First-principles data

Formula  Symmetry  Theory  Unit-cell volume (Z = 4) [Å³]  Volume per atom [Å³]
orthorhombic zirconium niobium boride (ZrNb3B5)  Cmcm, No. 63  DFT-PBE  398.5  11.07